According to r2SCAN, Cr2PrNaO8 (I-4m2) (remark: 4f levels left out) has an energy above hull of 0.0 meV/atom and a density of 3.84 g/cm³.

At the r2SCAN level, Ga5ZnAg4 (C2/m) shows a states at the Fermi level of 0.28 per eV per atom.

According to HSE06 with spin–orbit coupling, free holes in silver indium tungstate (AgInW2O8) (P2/c) (remark: The holes are so heavy that they may hop rather than move in bands, which the calculation assumes) has a Seebeck coefficient at 900 K (doping 1e+18 per cm³) of 852 μV/K, a Seebeck coefficient at 900 K (doping 1e+19 per cm³) of 654 μV/K, a Seebeck coefficient at 900 K (doping 1e+20 per cm³) of 455 μV/K and a Seebeck coefficient at 900 K (doping 1e+21 per cm³) of 256 μV/K.

According to r²SCAN with spin–orbit coupling, electron carriers in Si2Te (Cmcm) (remark: The undoped crystal's own electrons and holes change the coefficient by 10 μV/K or more up to 10²⁰ per cm³ at 300 K, up to 10²⁰ at 600 K and up to 10²¹ at 900 K, and the second set's often at heavier doping and lower temperature too. Those values, of which some even have their sign reversed, hang on the overlap, and on giving electrons and holes the same relaxation time. r2SCAN can close a real gap. HSE06 gives these bands a gap of 0.05 eV) has a Seebeck coefficient at 600 K (doping 1e+18 per cm³) of -10 μV/K, a Seebeck coefficient at 600 K (doping 1e+19 per cm³) of -13 μV/K, a Seebeck coefficient at 600 K (doping 1e+20 per cm³) of -41 μV/K and a Seebeck coefficient at 600 K (doping 1e+21 per cm³) of -82 μV/K.

According to DD-RSH-CAM, sulfur at the oxygen position (S(O)) in C-type scandia (remark: further charges may be stable) has a transition level above valence band (+4/+2) of 2.49 eV, a transition level below conduction band (+4/+2) of 4.79 eV, a transition level above valence band (+2/0) of 2.85 eV and a transition level below conduction band (+2/0) of 4.44 eV.

At the HSE06 level, Ag2LiBr3 (Cc) shows a calculated least direct gap of 3.22 eV and a calculated band gap with spin-orbit coupling of 3.17 eV.

At the r2SCAN level, Pu3CdTl4O12 (Im-3m) shows a site moments (Pu) of 2.01 μB.

At the r²SCAN+rVV10 level, RbKSb2S4 (C2) shows a bulk modulus of 19 GPa.

According to r²SCAN with spin–orbit coupling, electron carriers in weberite-type TaLa3O7 has a Seebeck coefficient at 600 K (doping 1e+18 per cm³) of -705 μV/K, a Seebeck coefficient at 600 K (doping 1e+19 per cm³) of -506 μV/K, a Seebeck coefficient at 600 K (doping 1e+20 per cm³) of -309 μV/K and a Seebeck coefficient at 600 K (doping 1e+21 per cm³) of -116 μV/K.

According to PET-OMat-S (machine-learned potential), VPt4Si5 (P3m1) (+0.8% biaxial strain in the (0001) plane) has an energy relative to the unstrained cell of 1.669 meV/atom and a mean in-plane stress, positive in tension of 2.011 GPa.

According to r2SCAN, Ni6Sc12Te (Im-3) has an interband ε2 (0.5 eV) of 37, an interband ε2 (0.75 eV) of 50, an interband ε2 (1 eV) of 40, an interband ε2 (1.25 eV) of 32, an interband ε2 (1.5 eV) of 20 and an interband ε2 (2 eV) of 21.

At the SevenNet-0 (machine-learned potential) level, CuTeF6 (Fm-3m) shows a volume of 17.3 Å³/atom.

According to MACE-MPA-0 (machine-learned potential), ordered AlP0.4As0.4Sb0.2 (R3m) has a formation energy of -0.44 eV/atom.

According to r2SCAN, Ta3P6TeO24 (R3) has a bulk over shear modulus of 1.91, a longitudinal sound speed of 4.60 km/s, a transverse sound speed of 2.55 km/s, a mean sound speed of 2.84 km/s, a Debye temperature of 348 K and a minimum lattice thermal conductivity of 0.91 W/(m K).

At the HSE06 level, VCeNaO5 (C2/c) shows a calculated least direct gap of 3.96 eV, a calculated band gap with spin-orbit coupling of 3.87 eV and a calculated least direct gap with spin-orbit coupling of 3.87 eV.

According to HSE06, ScLuS2Br2 (Pmm2) has a calculated least direct gap of 3.30 eV and a calculated band gap with spin-orbit coupling of 3.13 eV.

According to r²SCAN+rVV10, TaNF2 (Pnma) has a bulk modulus of 74 GPa.

According to r²SCAN+U, RhFeSr2O6 (Fm-3m) has a net magnetic moment of 0.70 μB/atom.

At the r²SCAN+D3(BJ) level, a free-standing 2D crystal of Al2Se5 (C2/m) (layer count 2) shows a cleavage energy of 0.30 J/m2.

According to r²SCAN+rVV10, I4/mmm WSi2(001) on Fm-3m LuN(100) (remark: this method failed a lab check: work of separation) has a work of separation of 3.22 J/m².

At the r2SCAN level, Ga2ZnTeS3 (P1) shows an energy above hull of 31 meV/atom, a cohesive energy of 3.37 eV/atom, a density of 4.34 g/cm³ and a formation energy with spin-orbit coupling of -0.752 eV/atom.

At the r²SCAN with HSE06 band edges level, a crystalline Ti3VC4/a-HfO2 stack, interfacial oxygen 7 nm⁻² (remark: a learned potential made the glass; doubtful) shows a hole barrier of 4.205 eV.

At the r²SCAN+rVV10 level, MgY3LiAs4 (P2/m) shows a net magnetic moment of 0.00 μB/atom.

According to r2SCAN, LaAgAl3 (I4mm) has an interband ε2 (0.5 eV) of 22, an interband ε2 (0.75 eV) of 52, an interband ε2 (1 eV) of 36, an interband ε2 (1.25 eV) of 33, an interband ε2 (1.5 eV) of 27 and an interband ε2 (2 eV) of 25.